{"compound": "tetragonal NiCo₂Si₆", "space_group": "I4/mmm", "method": "vdW-DF2", "conventional cell volume (18 atoms) [Å³]": 253.3}
{"compound": "monoclinic SnHfS₃Se", "space_group": "Pm", "method": "rev-vdW-DF2", "volume of the unit cell [Å³]": 141.4, "number of formula units Z": 1, "volume per atom [Å³]": 23.57}
{"compound": "PdTeSe", "space_group": "P-3m1", "method": "rev-vdW-DF2", "unit cell volume [Å³]": 134.1, "number of atoms in the cell": 6}
{"compound": "rhombohedral Al₂AsSb", "space_group": "R3̄m", "method": "r2SCAN", "unit cell volume (hexagonal axes) [Å³]": 249.2, "number of atoms in the cell": 12}
{"compound": "monoclinic Al₂Ga₄PN₅", "space_group": "C2", "method": "r2SCAN", "unit-cell volume [Å³]": 297.3, "number of atoms in the cell": 24, "volume per atom [Å³]": 12.39}
{"compound": "hexagonal Lu₅Si₃", "space_group": "P6₃/mcm", "method": "PBE+D3", "conventional cell volume [Å³]": 346.4, "number of formula units Z": 2, "volume per atom [Å³]": 21.65}
{"compound": "orthorhombic Al₆Ca₂SrC₆", "space_group": "Pnma", "method": "r2SCAN", "unit cell volume (Z = 4) [Å³]": 777.0, "volume per atom [Å³]": 12.95}
{"compound": "orthorhombic AuScY₂", "space_group": "Imm2", "method": "PET-OMAD-S (machine-learned potential)", "conventional cell volume [Å³]": 197.2, "number of atoms in the cell": 8}
{"compound": "orthorhombic Cd₃MgF₈", "space_group": "Immm", "method": "SevenNet-l3i5+D3(BJ) (machine-learned potential)", "volume of the unit cell [Å³]": 348.5, "number of atoms in the cell": 24}
{"compound": "tetragonal MgBaPH", "space_group": "P4/nmm", "method": "r2SCAN", "unit-cell volume (Z = 2) [Å³]": 177.4}
{"compound": "hexagonal Zr₂Si", "space_group": "P6̄2m", "method": "PET-MAD-S 1.6 (machine-learned potential)", "volume of the unit cell [Å³]": 179.0, "number of atoms in the cell": 9}
{"compound": "orthorhombic Al₂CuSr₂", "space_group": "Immm", "method": "r2SCAN", "unit cell volume [Å³]": 262.3, "number of atoms in the cell": 10}